First-principles data

We ran DFT (r2SCAN) on Y₂Ag₃BiS₆ (space group C2/m, #12) and found that its single-crystal elastic constant C44 is 15.4 GPa, its single-crystal elastic constant C55 is 25.4 GPa, its single-crystal elastic constant C66 is 22.8 GPa, its single-crystal elastic constant C15 is 7.0 GPa, its single-crystal elastic constant C25 is 3.6 GPa and its single-crystal elastic constant C35 is 13.8 GPa.